Calculated properties

| crystal | symmetry | case | method | remark | result | observed |
|---|---|---|---|---|---|---|
| pretulite (ScPO4) | - | manganese incorporated on the scandium sublattice, optimal growth conditions for forming the defect | r2SCAN with HSE06 band edges | - | ΔEf(q = -1) with the Fermi energy at the VBM 3.31 eV | - |
| tetragonal GaZnY2 | #123 | - | DFT (r2SCAN) | - | C_abs/V of a small sphere in water (400–700 nm) 13 μm²/μm³; C_abs/V of a small sphere in water (700–1350 nm) 3.5 μm²/μm³ | - |
| triclinic Mo6Nb2Ti | #2 | - | DFT (r2SCAN) | - | stiffness matrix element C11 290 GPa; stiffness matrix element C12 188 GPa; stiffness matrix element C13 191 GPa; stiffness matrix element C22 351 GPa; stiffness matrix element C23 161 GPa; stiffness matrix element C33 346 GPa | - |
| orthorhombic ScLiK2P2 | #72 | - | r2SCAN + spin-orbit coupling | - | hole-band spin splitting 0.00 meV; valence-band spin-splitting strength αv 0.00 eV Å; spin splitting of the conduction band 0.00 meV; conduction-band spin-splitting coefficient α 0.00 eV Å | - |
| Cu2O | Pn-3m | Au migration by the interstitial mechanism, cuprite, charge -1 | DFT (r2SCAN) | The lowest form's or the saddle's largest moves, in the smaller cell and then in HSE06, add up to over 0.8 Å, so HSE06's value is less sure | migration barrier in all three dimensions 0.69 eV | - |
| SrCa2SbN | P4/mmm | holes | HSE06 + spin-orbit coupling | - | thermoelectric power at 300 K and a carrier density of 1e+18 cm⁻³ 383 μV/K; thermoelectric power at 300 K and a carrier density of 1e+19 cm⁻³ 194 μV/K; thermoelectric power at 300 K and a carrier density of 1e+20 cm⁻³ 60 μV/K | - |
| tetragonal YBaSe2F | #123 | p-type transport | r2SCAN + spin-orbit coupling | - | thermoelectric power at 300 K and a carrier density of 1e+18 cm⁻³ 434 μV/K; thermoelectric power at 300 K and a carrier density of 1e+19 cm⁻³ 242 μV/K; thermoelectric power at 300 K and a carrier density of 1e+20 cm⁻³ 92 μV/K; thermoelectric power at 300 K and a carrier density of 1e+21 cm⁻³ 55 μV/K | - |
| triclinic C13H18ClNO | #2 | - | r2SCAN+rVV10 shifted to the HSE06 gap | - | refractive index n (λ → ∞) 1.70; optical dielectric constant 2.89; RI at 589 nm 1.73; static electronic birefringence 0.144; double refraction for 589 nm light 0.161; V-number 32 | - |
| tetragonal SnPdRhLaSb | #129 | - | DFT (r2SCAN) | - | number of electrons in occupied 4d states per Pd atom 9.3; normalized first moment of the occupied Pd 4d projected density of states about EF -3.60 eV; number of electrons in occupied 5s states per Sn atom 1.4; normalized first moment of the occupied Sn 5s projected density of states about EF -7.73 eV; number of electrons in occupied 5p states per Sn atom 2.7; normalized first moment of the occupied Sn 5p projected density of states about EF -3.17 eV | - |
| orthorhombic RhNbS4 | #31 | - | r2SCAN+rVV10 | - | hole effective mass along the a axis 1.1 m₀; hole effective mass along the b axis 3.6 m₀; c-axis hole mass mh,c 7.0 m₀ | - |
| rhombohedral NdRbSeS | #160 | - | r2SCAN+rVV10 | 4f levels left out | theoretical Eg (direct) 2.78 eV | - |
| tetragonal AuPd6Mg2 | #136 | - | DFT (r2SCAN) | - | Fermi-level density of states g(EF) in the presence of SOC 0.42 per eV per atom | - |
| cubic Ti3P | #223 | - | DFT (r2SCAN) | - | mass density 4.915 g/cm3; average nearest-neighbor distance 2.525 Å; a 4.904 Å; avg. NN distance at the Ti site (14 neighbors) 2.850 Å | Ti3P (P42/n): density 4.64 g/cm³ (X-ray) |
| monoclinic Ga2Au3Ag | #15 | - | DFT (r2SCAN) | - | Vzz(Ag) -4.25 ×10²¹ V/m²; EFG asymmetry parameter η at the Ag site 0.23; Vzz(Ga) -6.30 ×10²¹ V/m²; EFG asymmetry parameter η at the Ga site 0.51; absolute value of the nuclear quadrupole coupling constant of gallium 26.0 MHz; highest ν_NQR(Ga) 13.6 MHz | - |
| cubic PdMoTi2 | #225 | - | DFT (r2SCAN) | - | ⟨V_Bader⟩(Ti) 10.1 Å^3; ⟨V_Bader⟩(Mo) 20.5 Å^3; ⟨V_Bader⟩(Pd) 20.7 Å^3 | - |
| orthorhombic Sn3FeRe2 | #65 | cell parameters taken from Mn2FeSn3 | PBEsol+DMFT | - | largest paramagnetic-state d-shell local moment at long times 1.723 Bohr magnetons; maximum short-time (τ = 0) d-shell moment 2.211 Bohr magnetons | - |
| orthorhombic RhBa2Sb | #38 | - | r2SCAN+rVV10 | - | Vzz(Rh) -14.3 ×10²¹ V/m²; EFG asymmetry parameter η at the Rh site 0.02; Vzz(Sb) -6.24 ×10²¹ V/m²; EFG asymmetry parameter η at the Sb site 0.28; absolute value of the nuclear quadrupole coupling constant of antimony 82.0 MHz; highest ν_NQR(Sb) 24.2 MHz | - |
| monoclinic Re2MnO8 | #12 | - | r2SCAN+U+rVV10 | - | Mn-projected spin moment magnitude from a calculation with spin-orbit coupling 4.19 Bohr magnetons | - |
| Sr2PtZn | Amm2 | - | DFT (r2SCAN) | - | stiffness matrix element C11 69.7 GPa; stiffness matrix element C12 26.3 GPa; stiffness matrix element C13 26.0 GPa; stiffness matrix element C22 59.8 GPa; stiffness matrix element C23 28.1 GPa; stiffness matrix element C33 51.7 GPa | - |
| Ba2MgBiAs | Cmc21 | - | r2SCAN+rVV10 | without LO-TO splitting | highest optical phonon frequency at Γ 235 cm-1 | - |
| WP4O12 | C2/m | - | r2SCAN+U | - | W-projected spin moment magnitude from a calculation with spin-orbit coupling 0.92 Bohr magnetons | - |
| orthorhombic Zn2Zr5Hf3 | #38 | - | PET-OMat-S (machine-learned potential) | - | softest optical mode frequency at q = 0 (negative if unstable) 72.78 cm-1 | - |
| Sr2Zr7O16 | R-3 | - | DFT (r2SCAN) | - | wavenumber of the highest-lying longitudinal polar phonon 731 cm-1 | - |
| rhombohedral Ni3Se2(10-11)/rhombohedral CuAlO2(01-12) interface | - | - | r2SCAN+rVV10 | this method failed a lab check: work of separation | separation work 0.637 J/m2 | - |